DFT results

compound & symmetry & functional & result \\
\hline
Cs3FeF6 & Fm-3m & r2SCAN+U & ΔE_hull 6 meV/atom; crystal density 4.44 g/cm³ \\
Nd3TiSb5 & P63/mcm & r2SCAN+rVV10 & ⟨ε2^inter⟩ (800–2500 nm) 24 \\